orthorhombic Mo-Fe-Ni compound Mo16FeNi31 (#42) was studied in PBEsol (remark: the magnetic order is undecided), where its net magnetic moment equals 0.84 μB per formula unit.
Within r²SCAN, monoclinic Ga2GeS5 (#5) is found to have a net magnetic moment of 0.00 μB per formula unit.
orthorhombic CsSiF5 (#44) was studied in HSE06, where its net magnetic moment equals 0.00 μB per formula unit.
tetragonal Y2Rh5B2Sb (#127) was studied in PBEsol, where its net magnetic moment equals 0.00 μB per formula unit.
ScMn6Al6 (Imm2) was studied in r²SCAN, where its net magnetic moment equals 0.00 μB per formula unit.
Within r²SCAN, orthorhombic cobalt nickel carbide (Co5Ni4C) (#71) is found to have a net magnetic moment of 10.67 μB per formula unit.
cubic Sc-Co-Cu compound Sc2CoCu (#225) was studied in r²SCAN+rVV10, where its net magnetic moment equals 0.00 μB per formula unit.
Sr4Ni3O9 (P321) was studied in r²SCAN+U (remark: the magnetic order is undecided), where its net magnetic moment equals 0.67 μB per formula unit.
Within r²SCAN, orthorhombic Ag2CdGeO4 (#31) is found to have a net magnetic moment of 0.00 μB per formula unit.
cubic KSi (potassium silicide) (#217) was studied in r²SCAN, where its net magnetic moment equals 0.00 μB per formula unit.
trigonal Ti-Pt-In compound TiPt6In2 (#164) was studied in r²SCAN, where its net magnetic moment equals 0.00 μB per formula unit.
Within r²SCAN, B-type holmium(III) oxide (remark: 4f moments left out) is found to have a net magnetic moment of 0.00 μB per formula unit.
Within PBEsol, cubic V-Cr-Fe compound V2CrFe (#225) is found to have a net magnetic moment of 0.00 μB per formula unit.
tetragonal LaCuNb2O7Cl (#123) was studied in r²SCAN (remark: other calculations of this phase find no net moment), where its net magnetic moment equals 1.00 μB per formula unit.
monoclinic Fe-Ni-Cu compound Fe2Ni6Cu (#12) was studied in r²SCAN, where its net magnetic moment equals 9.95 μB per formula unit.
monoclinic tantalum vanadium oxide (Ta2VO6) (#8) was studied in PBEsol (remark: another spin order may be lower), where its net magnetic moment equals 2.67 μB per formula unit.